Calculated properties

Task: estimate the PBEsol+DMFT result for cubic CuYO₃ [Pm3̄m].
Answer: electronic heat capacity coefficient γ 3.150 mJ/(mol K²)

Task: estimate the PBEsol+DMFT result for triclinic CuC₂N₂Se₂ [P1̄].
Answer: electronic heat capacity coefficient γ 12.215 mJ/(mol K²)

Q: What does PBEsol+DMFT give for MgCo2Si [Fm-3m]?
A: The electronic heat capacity coefficient γ is 4.592 mJ/(mol K²).

Task: estimate the PBEsol+DMFT result for hexagonal PdCo₃ [P6̄m2].
Answer: electronic heat capacity coefficient γ 84.52 mJ/(mol K²)